First-principles data

Crystal, Space group, System, Theory, Remark, Result
Sn3Se4Te2, "P-3m1, no. 164", -1.6% strain applied along the [11-20] axis, rVV10, -, wavenumber of the lowest-lying optical phonon at the Brillouin zone centre (negative if imaginary) 18.51 1/cm
Y2Ti4O11, "C2/c, no. 15", 300 K, DFT-r2SCAN, -, third-order force as a percentage of the second-order force for classical thermal displacements 14; 4ph percentage of the scattering rate of heat-carrying modes 14; percent of lattice heat conduction due to interband phonon tunneling 31
lithium nitride, "P6/mmm, no. 191", holes, HSE06 with spin–orbit coupling, -, thermoelectric power at 600 K and a carrier density of 1e+18 cm⁻³ 716 μV/K; thermoelectric power at 600 K and a carrier density of 1e+19 cm⁻³ 518 μV/K; thermoelectric power at 600 K and a carrier density of 1e+20 cm⁻³ 323 μV/K; thermoelectric power at 600 K and a carrier density of 1e+21 cm⁻³ 147 μV/K
ZrCoZnAl, "F-43m, no. 216", -, DFT-HSE06, -, calculated VBM–CBM gap 0.0 eV
Nb3Rh2Ir3, "Pmmm, no. 47", -, DFT-r2SCAN, "metallic, and in good metals electrons carry most of the heat", ratio of bulk modulus to shear modulus 2.17; vl 5.58 km/s; transverse speed of sound 2.98 km/s; average speed of sound 3.33 km/s; Debye temperature θD 399 K; κ_min 1.0 W m-1 K-1
copper chromium disulfide, "R3m, no. 160", (10-11) surface plane, DFT-r2SCAN, may be polar, γ_surf 0.7 J m⁻²
Ba2(O2)F2, "C2/m, no. 12", -, DFT-r2SCAN, -, formation energy per atom -3.1 eV/atom
CaBiMgO4, "Imma, no. 74", -, DFT-r2SCAN, -, electric field gradient Vzz at Ca 1.58 ×10²¹ V/m²; Ca quadrupolar asymmetry parameter ηQ 0.80; absolute value of the nuclear quadrupole coupling constant of calcium 1.56 MHz; highest Ca NQR frequency 0.310 MHz; electric field gradient Vzz at Bi -26.4 ×10²¹ V/m²; Bi quadrupolar asymmetry parameter ηQ 0.66